C₁₂H₁₉BiCl₂N₂ (P1̄) | r²SCAN+rVV10 | mean Bader atomic volume of nitrogen 9.1 Å^3 | mean Bader atomic volume of hydrogen 6.7 Å^3 | mean Bader atomic volume of carbon 9.9 Å^3 | mean Bader atomic volume of bismuth 22.4 Å^3 | mean Bader atomic volume of chlorine 31.8 Å^3
Bi₂Li₃Tb (P3̄m1) | r2SCAN | Tb-5d N(E_F) per eV per Tb atom 0.088 | Bi-6s N(E_F) per eV per Bi atom 0.00 | Bi-6p N(E_F) per eV per Bi atom 0.011
NaF(100)/HfS₂(0001) | r²SCAN+rVV10 | work of separation per unit area 0.24 J/m^2 | shortest interfacial contact distance 3.00 Å | interfacial dipole -0.47 eV
ordered Ge₀.₅Si₀.₅O₂ (P222₁) | DD-PBE0 | calculated bandgap 9.19 eV
BaNb₄O₁₁ (P6₃22), CB electrons | r²SCAN + SOC | thermoelectric power (TEP) at 300 K with doping of 1e+18 per cubic centimetre -648 μV/K | thermoelectric power (TEP) at 300 K with doping of 1e+19 per cubic centimetre -451 μV/K | thermoelectric power (TEP) at 300 K with doping of 1e+20 per cubic centimetre -264 μV/K | thermoelectric power (TEP) at 300 K with doping of 1e+21 per cubic centimetre -122 μV/K
Ga₅IrNb (P4/mmm), fixed ZrIrGa₅ cell | r2SCAN | average nearest-neighbor distance ⟨d_NN⟩ 2.632 Å | average nearest-neighbor distance at the 14-coordinate Nb site 2.963 Å
Ge₂NbSc₂ (P4/mbm) | r2SCAN | calculated bandgap 0.00 eV
Ti6In2N, (111) film, about 10 Å thick (on the ordered crystal's own axes) | PBEsol | cell parameter a 5.847 Å | average nearest-neighbor distance ⟨d_NN⟩ 2.240 Å | thickness excluding van der Waals radii 7.819 Å
BaSb (P6̄m2) | r²SCAN+rVV10 | electron effective mass for density of states calculations 0.38 m₀ | electron effective density of states (Nc) at 300 K 5.8e+18 cm^-3 | spacing of the two lowest CBs 2.22 eV | m_h 0.76 m₀ | density-of-states mass m_d* for holes 1.2 m₀ | effective valence band density of states (300 K) 3.5e+19 cm^-3
GaAs (F-43m), N migration by the vacancy mechanism, zinc-blende, on As's site, paired with a vacancy of As, charge +1 | HSE06 | barrier to long-range migration in three dimensions 2.65 eV | maximum E_saddle among steps that move the dopant 2.65 eV
Ca₈Pd₃Pt₂ (Cmmm) | r2SCAN | heat of formation -0.69 eV per atom
AuLiP₂ (C2/m) | PBEsol (remark: without LO-TO splitting) | top zone-centre optical mode 484 cm⁻¹
Ag₂LaSn₂Y (P3m1) | r2SCAN | mean atoms-in-molecules (AIM) charge on La 1.48 e | mean atoms-in-molecules (AIM) charge on Y 1.68 e | mean atoms-in-molecules (AIM) charge on Ag -0.74 e | mean atoms-in-molecules (AIM) charge on Sn -0.84 e
SiGe(001)–NiSb interface | r2SCAN | interfacial energy 0.75 J/m^2
Br₂Cl₃FK₆ (C2/m) | r²SCAN+rVV10 | main component V_zz of the EFG tensor at Br 1.58 ×10²¹ V/m² | Br-site field-gradient asymmetry parameter 0.03 | modulus of the bromine nuclear quadrupole coupling e²Qq/h 11.8 MHz | frequency of the uppermost Br NQR line 5.91 MHz | main component V_zz of the EFG tensor at F 0.61 ×10²¹ V/m² | F-site field-gradient asymmetry parameter 0.95
SnY (Cmcm) | optB88-vdW | density of states within about 0.4 eV of the Fermi energy 0.578 states/eV per atom
GaHgSbTe (R3m) | r²SCAN+rVV10 | Pugh ratio (K/G) 2.16 | longitudinal wave speed c_L 3.38 km s⁻¹ | v_t 1.81 km s⁻¹ | v_m 2.02 km s⁻¹ | Debye temperature (Θ_D) 190 K | κ_L,min 0.39 W/mK
Sc3RuRh2 (P4/mmm) | r2SCAN | Sc 3d orbital occupancy per atom 1.8 | scandium 3d band centre (filled states only, Fermi level at zero) -2.19 eV | Ru 4d orbital occupancy per atom 7.6 | ruthenium 4d band centre (filled states only, Fermi level at zero) -1.82 eV | Rh 4d orbital occupancy per atom 8.4 | rhodium 4d band centre (filled states only, Fermi level at zero) -2.55 eV
BaSeS3 (Pnma) | r²SCAN+rVV10 | energy above hull (E_hull) 35 meV atom⁻¹ | crystal binding energy relative to isolated atoms 3.85 eV per atom | volumetric mass density 3.94 g cm⁻³
VMoSi2Ge2 (Aem2) | r2SCAN | polycrystalline transverse sound velocity 4.603 km s⁻¹ | Debye temperature derived from elastic moduli 628.2 K
Mg₄N₁₂OP₆ (I4̄3m) | HSE06 | calculated minimum direct band gap 5.58 eV
La2Ag3Zn (Pmm2) | r2SCAN | ρλ along the worst axis 19.3 ×10⁻¹⁶ Ω m²
CrF₇Rb₃ (1 0 0) (P4/mbm), Rb-terminated, with F beneath | r²SCAN+U | atom-projected moment m of the Cr atoms closest to the surface 1.61 μ_B
PtAl8 (I4/mmm) | r2SCAN | volume-normalized absorption cross section of a small nanosphere in water (400–700 nm) 6.9 μm²/μm³ | volume-normalized absorption cross section of a small nanosphere in water (700–1350 nm) 1.7 μm²/μm³